{"formula": "Y4Hf3O12", "sg": "P-1", "case": "O-site vacancy, most favourable growth environment for this defect, position 2i, (x, y, z) = (0.33, 0.42, 0.53)", "xc": "r²SCAN with HSE06 band edges", "remark": "further charges may be stable", "formation energy with Fermi level at valence band top (charge +2) [eV]": -7.00, "formation energy with Fermi level at valence band top (charge +1) [eV]": -3.17, "formation energy with Fermi level at valence band top (charge 0) [eV]": 1.06}
{"formula": "Cd2ZnSe3", "sg": "Imm2", "case": "Se-on-Zn antisite defect, defect formation energy minimized over growth conditions", "xc": "r²SCAN+rVV10 with HSE06 band edges", "remark": "further charges may be stable", "formation energy with Fermi level at valence band top (charge +2) [eV]": 0.98, "formation energy with Fermi level at valence band top (charge +1) [eV]": 1.20, "formation energy with Fermi level at valence band top (charge 0) [eV]": 1.70, "formation energy with Fermi level at valence band top (charge -1) [eV]": 3.27, "formation energy with Fermi level at valence band top (charge -2) [eV]": 4.81}
{"formula": "AgCuInGaTe4", "sg": "I-4", "case": "vanadium replacing Cu, defect formation energy minimized over growth conditions", "xc": "r²SCAN+rVV10 with HSE06 band edges", "formation energy with Fermi level at valence band top (charge +2) [eV]": 0.57, "formation energy with Fermi level at valence band top (charge +1) [eV]": 0.71, "formation energy with Fermi level at valence band top (charge 0) [eV]": 1.76, "formation energy with Fermi level at valence band top (charge -1) [eV]": 3.29}
{"formula": "BaAgSF", "sg": "P4/nmm", "case": "Sr on Ag's site, in the growth that favours it most", "xc": "r²SCAN with HSE06 band edges", "remark": "further charges may be stable", "formation energy with Fermi level at valence band top (charge -1) [eV]": 5.74}
{"formula": "Cu2HgSnTe4", "sg": "I-42m", "case": "Li on Hg's site, in the growth that favours it most", "xc": "r²SCAN+rVV10 with HSE06 band edges", "formation energy with Fermi level at valence band top (charge 0) [eV]": 0.39, "formation energy with Fermi level at valence band top (charge -1) [eV]": 0.41}
{"formula": "tetragonal SrMoO4", "case": "native O interstitial, defect formation energy minimized over growth conditions", "xc": "r²SCAN with HSE06 band edges", "remark": "further charges may be stable", "formation energy with Fermi level at valence band top (charge 0) [eV]": 2.55, "formation energy with Fermi level at valence band top (charge -1) [eV]": 5.77, "formation energy with Fermi level at valence band top (charge -2) [eV]": 9.22}
{"formula": "Ru3Al2Si3", "sg": "P-1", "case": "Ti replacing Al, most favourable growth environment for this defect, position 2i, (x, y, z) = (0.42, 0.67, 0.06)", "xc": "r²SCAN with HSE06 band edges", "remark": "further charges may be stable", "formation energy with Fermi level at valence band top (charge +1) [eV]": 0.99, "formation energy with Fermi level at valence band top (charge 0) [eV]": 1.20, "formation energy with Fermi level at valence band top (charge -1) [eV]": 1.90}
{"formula": "K3B6O10Br", "sg": "R3m", "case": "interstitial H, in the growth that favours it most", "xc": "r²SCAN with HSE06 band edges", "remark": "further charges may be stable", "formation energy with Fermi level at valence band top (charge +1) [eV]": -1.10, "formation energy with Fermi level at valence band top (charge -1) [eV]": 5.50}
{"formula": "ordered Mg0.2Cd0.8S", "sg": "R3m", "case": "Li replacing Cd, 3a site (0, 0, 0.8), most favorable growth conditions for the defect", "xc": "r²SCAN+rVV10 with HSE06 band edges", "formation energy with Fermi level at valence band top (charge +1) [eV]": 1.04, "formation energy with Fermi level at valence band top (charge 0) [eV]": 1.11, "formation energy with Fermi level at valence band top (charge -1) [eV]": 1.53}
{"formula": "ordered Ba0.5Ca0.5Te2", "sg": "P4/nbm", "case": "I replacing Te, defect formation energy minimized over growth conditions", "xc": "r²SCAN+rVV10 with HSE06 band edges", "formation energy with Fermi level at valence band top (charge +1) [eV]": 1.37, "formation energy with Fermi level at valence band top (charge 0) [eV]": 1.32, "formation energy with Fermi level at valence band top (charge -1) [eV]": 1.64}
{"formula": "wolframite-type GaTaO4", "case": "vanadium replacing Ta, defect formation energy minimized over growth conditions", "xc": "r²SCAN with HSE06 band edges", "remark": "further charges may be stable", "formation energy with Fermi level at valence band top (charge -1) [eV]": 3.76}
{"formula": "cubic InP", "sg": "F-43m", "case": "Pb replacing In, defect formation energy minimized over growth conditions", "xc": "r²SCAN+rVV10 with HSE06 band edges", "remark": "further charges may be stable", "formation energy with Fermi level at valence band top (charge +1) [eV]": -0.04, "formation energy with Fermi level at valence band top (charge -1) [eV]": 2.94}